Calculated properties

r2SCAN gives cubic Hf3Ta3N (Fd-3m, no. 227) a calculated bandgap of 0.00 eV.

LDA gives rhombohedral ordered Mg0.5Zn0.5Se (R3m, no. 160) (at 6 GPa) a calculated bandgap of 1.76 eV.

HSE06 gives In3AlAs4 (P3m1) a calculated bandgap of 0.82 eV.

LDA gives NbWRhAl (P4mm) a calculated bandgap of 0.00 eV.